DFT results

Zn2HgSSe2 (I-4m2) / HSE06@PBE / computed band gap 1.38 eV